DFT results

Compound, Space group, Theory, Remark, Magnetic moment per formula unit [μB]
tetragonal CaCo4, No. 139, DFT (r2SCAN), -, 6.7
trigonal Sr2CoZnO2Te2, No. 156, DFT (LDA), another spin order may be lower, 2.57
cubic GdPt2, No. 227, PBE0, in its own antiferromagnetic order, 0.00
tetragonal LaCo2GeSb, No. 129, PBEsol+SOC, another spin order may be lower, 0.64
orthorhombic ErCl3, No. 58, r²SCAN+rVV10, 4f moments left out, 0.00
C14 NbMn2, -, r²SCAN+rVV10, in its own antiferromagnetic order, 0.00
tetragonal Sr2FeO3F, No. 129, DFT (PBE), -, 0.00
monoclinic Co3Ni4, No. 12, mBEEF, another spin order may be lower, 8.38